Computed values

| Crystal | Symmetry | Theory | Result |
|---|---|---|---|
| N4 Sc4 Zr1 | I4/m, No. 87 | SevenNet-0 (machine-learned potential) | conventional cell volume (Z = 2) 231.6 Å³; volume per atom 12.87 Å³ |
| CsAuC2N2 | R-3 | MACE-MPA-0 (machine-learned potential) | cell volume V (hexagonal axes) 1574 Å³; number of atoms in the cell 54 |
| Br2 Cl2 Hg1 Na2 | C2, No. 5 | r2SCAN | unit cell volume (Z = 2) 400.6 Å³ |
| Cd1 Hg1 Se6 Zn4 | P3m1, No. 156 | r2SCAN | volume of the unit cell 297.6 Å³; number of atoms in the cell 12; volume per atom 24.80 Å³ |
| Cd3 Mg1 Se1 Te3 | Amm2, No. 38 | r2SCAN | conventional cell volume 531.0 Å³; number of formula units Z 2 |
| A15 Nb3Ir | - | LDA | unit cell volume (Z = 2) 130.3 Å³ |
| Ag1 Au2 Sn4 | R-3m, No. 166 | PBEsol | cell volume (hexagonal axes) 493.2 Å³; number of formula units Z 3 |
| LiScTaCoCu2Al3 | Pm | HSE06 | conventional cell volume 136.1 Å³; number of atoms in the cell 9; volume per atom 15.12 Å³ |
| 1T-HfS2 | P-3m1, No. 164 | PBE+D3(BJ) | unit cell volume 64.53 Å³; number of atoms in the cell 3 |
| Cr3Re2C4 | R3m | r2SCAN | volume of the unit cell (hexagonal axes) 253.5 Å³; number of atoms in the cell 27 |
| B4 N1 P3 | Cm, No. 8 | PET-OMAD-S (machine-learned potential) | unit-cell volume (16 atoms) 161.8 Å³ |
| Al1 As1 Bi1 Ga1 | I212121, No. 24 | LDA | unit-cell volume (Z = 4) 417.9 Å³; volume per atom 26.12 Å³ |
| Cu1 O2 Rb5 Te1 | P4/mmm, No. 123 | SevenNet-0 (machine-learned potential) | volume of the unit cell (9 atoms) 305.6 Å³ |
| Al3 Cu1 Lu2 | P3m1, No. 156 | rev-vdW-DF2 | unit cell volume (6 atoms) 115.3 Å³; volume per atom 19.22 Å³ |
| Ir1 Si1 Zr1 | Pnma, No. 62 | r2SCAN | cell volume V (Z = 4) 192.4 Å³ |
| C4 Ti3 W1 | P-6m2, No. 187 | BEEF-vdW | unit cell volume (8 atoms) 86.52 Å³ |
| In4 Ni1 Pd1 | P4/mmm, No. 123 | MACE-MPA-0 (machine-learned potential) | conventional cell volume (6 atoms) 128.9 Å³; volume per atom 21.48 Å³ |
| Sb(N3)3 | P-1 | r2SCAN+rVV10 | conventional cell volume (20 atoms) 282.2 Å³ |
| As2 Ba1 Cu1 O7 | P21/c, No. 14 | r2SCAN+U | cell volume (44 atoms) 640.2 Å³; volume per atom 14.55 Å³ |
| Ag1 Cs2 S4 Ta1 | Fddd, No. 70 | PBEsol | volume of the conventional unit cell (Z = 8) 1999 Å³; volume per atom 31.23 Å³ |
| Mo1 N2 Sc1 | R-3m, No. 166 | PET-OMAD-S (machine-learned potential) | conventional cell volume (hexagonal axes, Z = 3) 123.1 Å³; volume per atom 10.26 Å³ |
| Au2 Br1 Cd2 I5 | F222, No. 22 | PBE | unit cell volume 10900 Å³; number of formula units Z 8; volume per atom 136.3 Å³ |
| Pt2 Se1 Te3 | Pm, No. 6 | PBEsol | unit-cell volume 138.9 Å³; number of formula units Z 1 |
| KBaW2O6 | P4/mmm | r2SCAN | unit cell volume (Z = 1) 126.8 Å³ |
| BaCaSn | Pnma | PBE | unit cell volume (Z = 4) 461.3 Å³ |
| LiMn2(PO4)2·2H2O | P1, No. 1 | r2SCAN+U | unit-cell volume (Z = 1) 189.0 Å³ |
| Au1 Ba1 Ca1 Sb1 | F-43m, No. 216 | TM | cell volume (16 atoms) 478.2 Å³ |
| GdCoGa2 | Cmmm | r2SCAN | unit cell volume (16 atoms) 291.7 Å³; volume per atom 18.23 Å³ |
| Mn3 O14 P4 Zn1 | P21/c, No. 14 | r2SCAN+U | cell volume V 496.3 Å³; number of formula units Z 2 |
| Hf1 Pt4 Se9 Te1 | P3m1, No. 156 | HSE06+D3(BJ) | cell volume 306.6 Å³; number of formula units Z 1 |
| Ge1 Ru1 Ti1 | P-6m2, No. 187 | LDA | unit cell volume (Z = 1) 43.45 Å³; volume per atom 14.48 Å³ |
| Ag3 Al3 Ti1 W1 | Pmmm, No. 47 | PBEsol | conventional cell volume (8 atoms) 127.4 Å³ |